Simulation summary

* Rb2NaAgH4 (I-4): DFT (r2SCAN) formation energy -0.17 eV/atom
* LiAcSiO4 (Pbcn): hybrid DFT (HSE06) formation energy -3.06 eV/atom
* CaMg2 (P6/mmm): DFT-PBE formation energy -0.05 eV/atom [measured: CaMg2 (Laves phase, P63/mmc): formation enthalpy -39.4 kJ/mol (298 K, acid solution calorimetry)]
* Sr2AsBr (R-3m): WC formation energy -1.80 eV/atom
* Ta2VW6As (P4/nmm), without spin polarization: DFT (r2SCAN) formation energy -0.16 eV/atom
* Li5SbO5 (C2/m): r2SCANh formation energy -2.04 eV/atom
* CsKHfCl6 (P-43m): DFT (r2SCAN) formation energy -2.30 eV/atom
* Os3Sb2As4 (P2_1): DFT (r2SCAN) formation energy -0.17 eV/atom
* C3PN3 (R3m): r2SCAN+D4 formation energy 0.65 eV/atom
* Cd2SnSSe2 (I4mm): DFT (r2SCAN) formation energy -0.56 eV/atom
* GaOCl (P4/nmm): HSE06+D3 formation energy -1.22 eV/atom
* Pt3Cd (Pm-3m): DFT (r2SCAN) formation energy -0.24 eV/atom
* TaAs2 (I4/mmm): DFT (LDA) formation energy -0.33 eV/atom
* CrTiCl3F3 (C2/c): r2SCAN+U formation energy -2.50 eV/atom
* rock-salt BP: PET-MAD-S 1.6 (machine-learned potential) formation energy 0.71 eV/atom [measured: BP (cubic, F-43m): formation enthalpy -115.5 kJ/mol (298 K)]
* K3AlP2 (Ibam): DFT (r2SCAN) formation energy -0.64 eV/atom
* Cs3GaTe3 (P-62m): DFT (r2SCAN) formation energy -1.09 eV/atom
* Li4FeF7 (F-43m): r2SCAN+U formation energy -2.98 eV/atom
* TbCd3 (P6_3/mmc): DFT (r2SCAN) formation energy -0.34 eV/atom
* ZrNbNi2 (Pmma): DFT (r2SCAN) formation energy -0.26 eV/atom
* Y7Te8I5 (Imm2): r2SCAN+rVV10 formation energy -1.60 eV/atom
* Re2Al3Si (P4mm): DFT-PBEsol formation energy -0.36 eV/atom
* CuZnO2 (P3m1): r2SCAN+rVV10 (remark: doubtful: it includes the strain energy of another functional's geometry) formation energy -1.09 eV/atom
* CaPa2As4 (Cc), no spin: DFT (r2SCAN) formation energy -1.22 eV/atom
* Lu2OsIr (Fm-3m): DFT (r2SCAN) formation energy -0.63 eV/atom
* BaCuSi2P3 (P2_1/m): DFT (r2SCAN) formation energy -0.58 eV/atom
* Cs2OsWO8 (I-42m): DFT (r2SCAN) formation energy -1.78 eV/atom
* NaWF4 (P2/c): r2SCAN+U formation energy -2.67 eV/atom
* Tl3HgF3 (Cm): optB86b-vdW formation energy -1.48 eV/atom
* Mg(OH)2 (Fdd2): r2SCAN+rVV10 formation energy -1.87 eV/atom [measured: Mg(OH)2 (brucite, P-3m1): formation enthalpy -221.9 kcal/mol (298 K)]
* CrVBr6 (Fdd2): r2SCAN+U formation energy -1.02 eV/atom
* NaLi2PH2 (Pmc2_1): DFT (r2SCAN) formation energy -0.45 eV/atom